We ran LDA on RuCuNiAl3 [P3m1] and found that its cell volume is 73.88 Å³ and its number of formula units Z is 1.
When BIn2N5Sc2 [R3m] is calculated with PBEsol, the cell volume (hexagonal axes, 30 atoms) is 317.1 Å³.